Computed values

In<sub>5</sub>Fe<sub>2</sub>Hf<sub>4</sub> [P2/m, monoclinic] was studied in r²SCAN, where its 5d-projected electron count per Hf site in the occupied bands equals 3.1, its occupied Hf 5d band centre relative to E<sub>F</sub> equals -2.20 eV, its 3d-projected electron count per Fe site in the occupied bands equals 6.9, its occupied Fe 3d band centre relative to E<sub>F</sub> equals -1.96 eV, its 5s-projected electron count per In site in the occupied bands equals 1.1 and its occupied In 5s band centre relative to E<sub>F</sub> equals -5.98 eV.

Cs2H2SiP4O14 [P-1] was studied in r²SCAN, where its average QTAIM atomic volume of Cs equals 37.6 Å3, its average QTAIM atomic volume of H equals 1.2 Å3, its average QTAIM atomic volume of Si equals 2.5 Å3, its average QTAIM atomic volume of P equals 2.8 Å3 and its average QTAIM atomic volume of O equals 16.6 Å3.